Calculated properties

Formula	Space group	Case	Functional	Remark	Result
MnIn2SnO6	R3	-	r2SCAN+U	-	distance to the next valence band of its spin 0.05 eV
NaLaZr2O6	C2/c	-	DFT (r2SCAN)	-	electron effective mass 0.62 m_e
LaCoSn2Bi	P4/mmm	-	r2SCAN+rVV10	-	calculated band gap 0.0 eV
ZnSe2O5	Pbcn	N-on-O substitution, 4c (0, 0.43, 0.25)	r2SCAN with HSE06 band edges	-	emission width at 300 K (electron capture at charge 0) 0.52 eV
BaMgF4	Cmc2_1	native Mg interstitial	r2SCAN with HSE06 band edges	further charges may be stable	transition level above valence band (+2/+1) 7.95 eV; transition level below conduction band (+2/+1) 1.37 eV
Mg4CdS5	I-4m2	-	DFT (r2SCAN)	without LO-TO splitting	highest zone-center phonon 409 cm-1
NaLuRuH6	F-43m	-	AM05	-	electron effective mass 0.62 m_e
TlCeNiF6	P-31c	-	r2SCAN+U shifted to the HSE06 gap	-	refractive index at long wavelengths 1.53; electronic permittivity 2.34; refractive index at 589 nm 1.54; birefringence at long wavelengths 0.023; birefringence at 589 nm 0.024; Abbe number 60
TaNb3C4	I4/mmm	-	PET-OMat-S (machine-learned potential)	-	shear modulus (Hill average) 159.5 GPa; Young's modulus (Hill average) 405.0 GPa; highest zone-centre vibration of the computed cell 577.3 cm⁻¹; Poisson's ratio (Hill average) 0.269; longitudinal speed of sound in a polycrystal 7.388 km/s; transverse speed of sound in a polycrystal 4.151 km/s
Li2AgSb (110) (F-43m) deposited on Sb2Se3 (100) (Pnma)	-	-	r2SCAN+rVV10	-	work of separation 0.46 J/m²; shortest distance across 2.42 Å; interface dipole -0.89 eV
CuScTe2	R3m	-	DFT (r2SCAN)	-	magnetic moment 0.0 μB/atom
In3VO6	R-3	-	r2SCAN+DMFT at 600 K	-	magnetic ions' share of the states at the poorer edge of the gap by DMFT, taken as 0 if there is no gap or a wide band sets it 67 %
In2SbP	I-42d	-	hybrid DFT (HSE06)	-	calculated band gap 0.8 eV
Y2MnIr3Si4	P-4m2	-	r2SCAN + spin-orbit coupling	-	orbital moments (spins along a, Y) 0.000 μB; orbital moments (spins along a, Mn) 0.054 μB; orbital moments (spins along b, Y) 0.005 μB; orbital moments (spins along b, Mn) 0.061 μB
InVO2	R-3m	under +1.5% shear between [0001] and [1-100]	HSE03	-	density of states within about 0.2 eV of the Fermi level 0.042 states/eV per atom; spin polarisation near the Fermi level -21.17 %; largest spin moment on one atom 1.668 μB; energy relative to the unstrained cell 0.391 meV/atom; shear stress 0.639 GPa
Ir7Rh3	C2/m	(010) face, 3.8 Å thick layer	DFT-LDA	-	work function 5.4 eV